According to GGA-PBE, Hf5S12Sn2 in C2/m, monoclinic has a mass density of 5.03 g/cm3, a decomposition energy ΔEd (compound minus competing phases) of 37 meV/atom and an atomization energy per atom of 5.26 eV/atom.